{"compound": "Ba2TiO4", "space_group": "P21/c", "method": "DFT-r2SCAN", "Frohlich coupling (hole)": 6.4, "Frohlich coupling (electron)": 3.8}
{"compound": "MgCdTeSe", "space_group": "R3m", "method": "DFT-r2SCAN", "Frohlich coupling (hole)": 1.0, "Frohlich coupling (electron)": 0.50}
{"compound": "InGa3N4", "space_group": "#8", "method": "DFT-r2SCAN", "Frohlich coupling (hole)": 1.0, "Frohlich coupling (electron)": 0.35}
{"compound": "CaWO4 (calcium tungstate)", "space_group": "#88", "method": "DFT-r2SCAN", "Frohlich coupling (hole)": 4.9, "Frohlich coupling (electron)": 5.5}